DFT results

[DFT-HSE06] BaZnSbF (P4/nmm): theoretical minimum vertical gap between the valence and conduction bands = 0.11 eV
[DFT-HSE06] CaGa2Se2Br2 (P3m1): theoretical minimum vertical gap between the valence and conduction bands = 1.91 eV
[DFT-HSE06] K4BeAs2 (R-3m): theoretical minimum vertical gap between the valence and conduction bands = 1.63 eV
[DFT-HSE06] WOCl3 (Imm2): theoretical minimum vertical gap between the valence and conduction bands = 1.39 eV